First-principles data

At the r²SCAN level, MnHoGe in Pnma, #62 shows an absorptive part of the interband relative permittivity at 0.5 eV of 34, an absorptive part of the interband relative permittivity at 0.75 eV of 26, an absorptive part of the interband relative permittivity at 1 eV of 22, an absorptive part of the interband relative permittivity at 1.25 eV of 22, an absorptive part of the interband relative permittivity at 1.5 eV of 20 and an absorptive part of the interband relative permittivity at 2 eV of 14.

According to r²SCAN, a random substitutional alloy of ZnₓMg₁₋ₓGeAs₂ (x = 0.75) in I4̄2d, #122 has a mean atomic volume of 23 Å^3/atom.

According to r2SCAN+U+rVV10, Mn₂CeI₈ in C2/m, #12 has a nearest-neighbour bond length d(Mn–I) of 2.71 angstrom and a nearest-neighbour bond length d(Ce–I) of 2.93 angstrom.

At the r2SCAN+rVV10 level, ZrPu₂Tl₃Te₆ in C2/m, #12 shows an electric field gradient (EFG) V_zz at zirconium nuclei of -2.77 ×10²¹ V/m², a Zr-site field-gradient asymmetry parameter of 0.49, an absolute value of the nuclear quadrupole coupling constant of zirconium of 11.8 MHz and a highest NQR transition frequency for Zr of 3.39 MHz.